DFT results

compound  symmetry  system  functional  result  lab value
Nb6Mn7  R-3m  -  PBEsol+DMFT  electronic specific heat coefficient 62.09 mJ/(mol K²)  -
PdAl with 4 of 12 Pd atoms replaced by Au  -  -  r2SCAN  relative formation volume ΔVf/V_elements -5.74 %; heat of formation -0.755 eV/atom; energy above the convex hull of competing phases 0.0031 eV/atom  -
Li3MnV2S6  C2/m  -  r2SCAN  energy above the convex hull 12 meV/atom; cohesion energy 4.21 eV atom⁻¹; DOS(EF) 0.14 per eV per atom; bare electronic specific heat coefficient γ 4.1 mJ/(mol K²); crystallographic density Dx 3.18 g/cm3  -
Co25Si9  P-3  -  r2SCAN  energy above the convex hull 38 meV/atom; cohesion energy 4.93 eV atom⁻¹; DOS(EF) 0.78 per eV per atom; bare electronic specific heat coefficient γ 62.9 mJ/(mol K²); crystallographic density Dx 7.87 g/cm3  -
SrCaLa2Ni  P4/mmm  -  r2SCAN  energy above the convex hull 78 meV/atom; cohesion energy 3.33 eV atom⁻¹; DOS(EF) 0.97 per eV per atom; bare electronic specific heat coefficient γ 11.40 mJ/(mol K²); crystallographic density Dx 4.19 g/cm3  -
Hf3NiRhPdAl3  P-6  -  r2SCAN  energy above the convex hull 0.0 meV/atom; cohesion energy 5.69 eV atom⁻¹; DOS(EF) 0.30 per eV per atom; bare electronic specific heat coefficient γ 6.39 mJ/(mol K²); crystallographic density Dx 9.88 g/cm3; formation energy E_f calculated with spin–orbit coupling (SOC) -0.799 eV atom⁻¹  -
Ni5LiP  P4/mmm  +4.5% uniaxial strain along [110]  PBEsol+DMFT  electronic specific heat coefficient 28.581 mJ/(mol K²)  -
tristrontium uranate (Sr3UO6)  P21/c  -  r2SCAN  phonon entropy Sph(50 K) 26 J/(mol K); phonon entropy Sph(100 K) 81 J/(mol K); phonon entropy Sph(200 K) 182 J/(mol K); phonon entropy Sph(298 K) 261 J/(mol K); phonon entropy Sph(600 K) 419 J/(mol K); phonon entropy Sph(1000 K) 543 J/(mol K)  -
Sc2HfRu2  Cmmm  -  r2SCAN  energy above the convex hull 77 meV/atom; cohesion energy 5.98 eV atom⁻¹; DOS(EF) 0.40 per eV per atom; bare electronic specific heat coefficient γ 4.75 mJ/(mol K²); crystallographic density Dx 7.99 g/cm3; formation energy E_f calculated with spin–orbit coupling (SOC) -0.579 eV atom⁻¹  -
YAgAu2Zn2  P-3m1  -  r2SCAN  energy above the convex hull 1 meV/atom; cohesion energy 3.31 eV atom⁻¹; DOS(EF) 0.37 per eV per atom; bare electronic specific heat coefficient γ 5.22 mJ/(mol K²); crystallographic density Dx 10.76 g/cm3; formation energy E_f calculated with spin–orbit coupling (SOC) -0.526 eV atom⁻¹  -
Ti6Co5Pd  Immm  -  r2SCAN  energy above the convex hull 37 meV/atom; cohesion energy 5.05 eV atom⁻¹; DOS(EF) 0.79 per eV per atom; bare electronic specific heat coefficient γ 22.2 mJ/(mol K²); crystallographic density Dx 6.90 g/cm3  -
magnesium oxide (MgO)  F-43m  -  LDA  αV/3 (300 K) 4.639 10⁻⁶/K; Gruneisen gamma at room temperature 0.716; molar heat capacity at constant pressure and 300 K 35.90 J/(mol K); entropy at 298.15 K 29.04 J/(mol K)  MgO (Fm-3m): linear thermal expansion coefficient 13 10⁻⁶/K (ceramic, 298 to 973 K), Grüneisen parameter 1.55, heat capacity 37.15 J/(mol K) (single crystal, 298 K, macrocrystal), standard entropy 6.4 cal/(mol K) (298 K, low-temperature heat capacity)